DFT-PBEsol predicts that Ba₄MgIn in P4/mmm has a cell volume V (Z = 1) of 271.4 Å³. DFT (r2SCAN) predicts that Ag₃NO₄ in P-43n has a volume of the unit cell (16 atoms) of 200.0 Å³ and a volume per atom of 12.50 Å³. PET-OMat-S (machine-learned potential) gives Au₂In₂S₃Te in C2 a unit-cell volume of 448.2 Å³, a number of formula units Z of 2 and a volume per atom of 28.01 Å³. HISS predicts that Ce3AlN in Pm-3m (remark: doubtful) has a cell volume V (Z = 1) of 127.2 Å³ and a volume per atom of 25.44 Å³. HSEsol predicts that Ag8BiMg16Ga7Te32 in I-42m has a conventional cell volume of 4076 Å³ and a number of atoms in the cell of 128. DFT (r2SCAN) predicts that Ba₂IrH₅ in I4mm has a unit-cell volume of 262.1 Å³ and a number of atoms in the cell of 16. PET-OMat-S (machine-learned potential) gives WCrO₄ in Immm (remark: doubtful: it relaxed to a cell whose proportions differ from the given one's by over 8%) a unit cell volume of 135.3 Å³, a number of formula units Z of 2 and a volume per atom of 11.28 Å³. r2SCAN+rVV10 predicts that thallium tin triiodide (TlSnI₃) in R-3 has a unit cell volume (hexagonal axes, Z = 6) of 1324 Å³ and a volume per atom of 44.13 Å³. vdW-DF3-opt2 predicts that graphite (carbon) in P6₃/mmc has a unit cell volume of 34.55 Å³ and a number of atoms in the cell of 4. DFT (r2SCAN) predicts that α-zinc orthovanadate has a unit cell volume (Z = 4) of 575.8 Å³ and a volume per atom of 11.07 Å³. DFT (r2SCAN) gives tetragonal spinel zinc manganite a volume of the conventional unit cell (Z = 4) of 301.0 Å³ and a volume per atom of 10.75 Å³. DFT (r2SCAN) predicts that lutetium oxychloride (LuOCl) in Pmmn has a unit cell volume (6 atoms) of 128.6 Å³ and a volume per atom of 21.44 Å³. DFT-PBEsol gives Cd₅S₄Te in R-3m a cell volume (hexagonal axes) of 633.6 Å³ and a number of formula units Z of 3. DFT (r2SCAN) predicts that Ca2ScSbO6 in P4/mmm has a conventional cell volume of 127.8 Å³, a number of atoms in the cell of 10 and a volume per atom of 12.78 Å³. DFT (r2SCAN) gives Au2In2B in Immm a unit cell volume of 194.0 Å³ and a number of atoms in the cell of 10. rev-vdW-DF2 gives AlB2-type titanium diboride a unit-cell volume of 25.47 Å³, a number of atoms in the cell of 3 and a volume per atom of 8.490 Å³. DFT-PBE predicts that wurtzite cadmium oxide has a conventional cell volume (4 atoms) of 68.39 Å³. DFT (LDA) predicts that NaP₃ in R-3m has a volume of the conventional unit cell (hexagonal axes) of 343.5 Å³ and a number of atoms in the cell of 12. DFT-PBEsol predicts that Lu3YO6 in P3m1 has a cell volume V of 126.9 Å³ and a number of atoms in the cell of 10. DFT (LDA) predicts that ZrGeO4 in I41/a has a volume of the unit cell (24 atoms) of 243.1 Å³ and a volume per atom of 10.13 Å³. r2SCAN+U gives CdCo₇B₁₆O₃₂ in C2 a volume of the conventional unit cell (112 atoms) of 901.6 Å³. DFT (r2SCAN) predicts that W₃Mn₂₀C₆ in R-3m has a conventional cell volume (hexagonal axes) of 937.9 Å³, a number of formula units Z of 3 and a volume per atom of 10.78 Å³. DFT-PBEsol gives SrAl₂Ge₂O₈ in P-3 a volume of the unit cell (13 atoms) of 189.9 Å³. DFT-PBEsol gives Ba₂CuO₂Cl in R-3m a conventional cell volume (hexagonal axes) of 436.2 Å³ and a number of formula units Z of 3. DFT (r2SCAN) gives LiURuO₆ in P-31c a conventional cell volume (Z = 2) of 204.7 Å³ and a volume per atom of 11.37 Å³. PET-OMAD-S (machine-learned potential) predicts that K₃Na₃Sb₂AsH₃ in R3 has a volume of the unit cell (hexagonal axes) of 956.9 Å³ and a number of formula units Z of 3. DFT (r2SCAN) gives M'-lutetium tantalate in P2/c a volume of the conventional unit cell (Z = 2) of 143.5 Å³. DFT (r2SCAN) gives SrLaMg in I4mm a unit cell volume (6 atoms) of 231.4 Å³. DFT-PBEsol predicts that ScAlAs₂S₈ in P-4 has a cell volume (12 atoms) of 292.9 Å³. rVV10 predicts that Cu₂CrS₄ in P-42m has a unit cell volume (Z = 1) of 143.3 Å³ and a volume per atom of 20.47 Å³. DFT-PBE gives TiWO₅ in I4mm a conventional cell volume (14 atoms) of 248.7 Å³. r2SCAN+rVV10 predicts that Ba₂PtCu in R3m has a volume of the unit cell (hexagonal axes, Z = 3) of 430.8 Å³.